crystal & symmetry & method & remark & result & observed \\
\hline
Cs$_2$PbCdF$_6$ & Fm$\bar{3}$m, No. 225 & HSE06 hybrid DFT & - & theoretical smallest direct gap 5.98 eV; theoretical band gap with SOC 4.92 eV; theoretical SOC-corrected minimum direct gap 5.60 eV & - \\
Co$_3$OF$_5$ & P$\bar{1}$, No. 2 & HSE06 hybrid DFT & - & theoretical smallest direct gap 2.71 eV & - \\
Cs$_2$TcF$_7$ & C2/c, No. 15 & HSE06 hybrid DFT & - & theoretical smallest direct gap 3.90 eV & - \\
Cs2HBO2 & Cmc21 & HSE06 hybrid DFT & - & theoretical smallest direct gap 5.26 eV; theoretical band gap with SOC 5.17 eV & - \\
EuIBr & Pnma, No. 62 & HSE06 hybrid DFT & - & theoretical smallest direct gap 3.10 eV; theoretical band gap with SOC 2.83 eV & - \\
orthorhombic BiSbSe$_3$ & - & r2SCAN+rVV10 & - & theoretical smallest direct gap 1.15 eV & - \\
Mn$_3$SBr$_7$ & P3, No. 143 & HSE06 hybrid DFT & - & theoretical smallest direct gap 1.07 eV & - \\
PbEu$_2$I$_6$ & R$\bar{3}$m, No. 166 & r2SCAN+rVV10 & - & theoretical smallest direct gap 0.48 eV; theoretical band gap with SOC 0.00 eV & - \\
NiRhF$_4$ & P$\bar{1}$, No. 2 & HSE06 hybrid DFT & - & theoretical smallest direct gap 3.08 eV & - \\
alpha-Sb$_5$O$_7$I & - & HSE06 hybrid DFT & - & theoretical smallest direct gap 3.56 eV; theoretical band gap with SOC 3.37 eV; theoretical SOC-corrected minimum direct gap 3.37 eV & optical gap = 3.3 eV (2MC, single crystal, 298 K, optical absorption edge) \\
RbPd(SO$_4$)$_2$ & C2/m, No. 12 & HSE06 hybrid DFT & - & theoretical smallest direct gap 2.20 eV & - \\
NaCaUBr$_6$ & P$\bar{3}$1c, No. 163 & HSE06 hybrid DFT & - & theoretical smallest direct gap 3.09 eV & - \\
sodium hydrogen difluoride (NaHF$_2$) & R$\bar{3}$m, No. 166 & HSE06 hybrid DFT & - & theoretical smallest direct gap 9.22 eV; theoretical band gap with SOC 9.20 eV & - \\
GdAt2Br & C2/m & HSE06 hybrid DFT & - & theoretical smallest direct gap 3.16 eV; theoretical band gap with SOC 2.49 eV & - \\
ScInTeO$_6$ & P$\bar{3}$1c, No. 163 & HSE06 hybrid DFT & - & theoretical smallest direct gap 3.80 eV; theoretical band gap with SOC 3.74 eV; theoretical SOC-corrected minimum direct gap 3.80 eV & - \\
Ag$_2$Cu$_2$O$_3$ & I4$_1$/amd, No. 141 & r2SCAN meta-GGA & - & theoretical smallest direct gap 0.87 eV & Ag2Cu2O3 (I41/amd): optical gap = 2.2 eV (direct, RF magnetron sputtered film) \\
Cs$_2$RuTe$_3$O$_{12}$ & R$\bar{3}$m, No. 166 & HSE06 hybrid DFT & - & theoretical smallest direct gap 2.15 eV & - \\
ErOI & P4/nmm, No. 129 & HSE06 hybrid DFT & 4f levels left out & theoretical smallest direct gap 4.63 eV; theoretical band gap with SOC 4.09 eV & - \\
KAuTe & Pmma, No. 51 & HSE06 hybrid DFT & - & theoretical smallest direct gap 1.25 eV; theoretical band gap with SOC 1.13 eV; theoretical SOC-corrected minimum direct gap 1.13 eV & - \\
SrLaCuN$_2$ & P$\bar{3}$m1, No. 164 & r2SCAN meta-GGA & - & theoretical smallest direct gap 1.24 eV & - \\
PbTm2Se4 & Pnma & r2SCAN+rVV10 & 4f levels left out & theoretical smallest direct gap 2.25 eV & - \\
RbRu$_2$(P$_2$O$_7$)$_2$ & P$\bar{1}$, No. 2 & r2SCAN meta-GGA & - & theoretical smallest direct gap 0.13 eV & - \\
Li$_2$ZrSe$_3$ & C2/m, No. 12 & HSE06 hybrid DFT & - & theoretical smallest direct gap 1.81 eV; theoretical band gap with SOC 1.58 eV; theoretical SOC-corrected minimum direct gap 1.80 eV & - \\
Ga2S3 & Imm2 & HSE06 hybrid DFT & - & theoretical smallest direct gap 2.72 eV; theoretical band gap with SOC 2.59 eV & Ga2S3 (Cc): band gap = 3.2 eV; Ga2S3 (α, monoclinic, Cc): optical gap = 3.44 eV \\
ordered BeSe$_{0.5}$S$_{0.5}$ & P$\bar{4}$m2, No. 115 & HSE06 hybrid DFT & - & theoretical smallest direct gap 3.63 eV; theoretical band gap with SOC 3.29 eV; theoretical SOC-corrected minimum direct gap 3.51 eV & - \\
barium orthotitanate (Ba$_2$TiO$_4$) & Fmm2, No. 42 & HSE06 hybrid DFT & - & theoretical smallest direct gap 3.82 eV; theoretical band gap with SOC 3.62 eV & - \\
Sr$_3$IrO$_6$ & P2$_1$/c, No. 14 & HSE06 hybrid DFT & - & theoretical smallest direct gap 2.09 eV; theoretical band gap with SOC 1.84 eV & - \\
CsGdMo$_2$O$_8$ & P2/c, No. 13 & HSE06 hybrid DFT & - & theoretical smallest direct gap 5.05 eV & - \\
Sr$_2$HoBiO$_6$ & P2$_1$/c, No. 14 & HSE06 hybrid DFT & 4f levels left out & theoretical smallest direct gap 4.01 eV & - \\
NaMg2TiF8 & Cmmm & HSE06 hybrid DFT & - & theoretical smallest direct gap 3.35 eV & - \\
BaCaAg$_2$P$_2$ & P$\bar{3}$m1, No. 164 & HSE06 hybrid DFT & - & theoretical smallest direct gap 1.02 eV; theoretical band gap with SOC 0.55 eV & - \\
C$_5$H$_4$ClGeNOS & P2$_1$/c, No. 14 & HSE06 hybrid DFT & - & theoretical smallest direct gap 3.78 eV; theoretical band gap with SOC 3.67 eV & - \\